Computed values

GaCuOS (P21/c, no. 14), H interstitial defect (H_i) by r²SCAN with HSE06 band edges => transition level above valence band (+1/-1) 0.74 eV, transition level below conduction band (+1/-1) 0.59 eV
Ga3Cu3SiSe8 (P-4, no. 81), Sn dopant on a Ga site (SnGa), site 2g at 0 0.5 0.74 by DD-RSH-CAM => transition level above valence band (+1/0) 1.77 eV, transition level below conduction band (+1/0) 0.76 eV, transition level above valence band (0/-1) 1.99 eV, transition level below conduction band (0/-1) 0.54 eV
GaLaSr2O5 (Fmmm, no. 69), vanadium dopant on a Ga site by hybrid DFT (HSE06) => transition level above valence band (-1/-2) 4.57 eV, transition level below conduction band (-1/-2) 0.42 eV
4H-SiC, Ti–P complex (TiSi–PC) by DFT (r2SCAN) (remark: at or just beyond a band edge in HSE06) => transition level above valence band (0/-1) 2.68 eV